| Formula | Space group | Method | Remark | Cell volume V (Z = 4) [Å³] |
|---|---|---|---|---|
| CuSn4 | Ccce, #68 | DFT-PBEsol | doubtful: the k-mesh, or the interpolation on it, may be too coarse | 466.8 |